DFT results

Formula, Space group, Theory, Plasma energy [eV], Root mean square Fermi speed [×10⁶ m/s], States of both spins at Fermi level [per eV per atom], Electron phonon coupling lambda, Transport electron phonon coupling, Phonon energy below which half of the transport coupling lies [meV]
Heusler Ni2ZrIn, Fm-3m, DFT-r2SCAN, 4.2, 0.36, 0.79, 0.66, 0.70, 11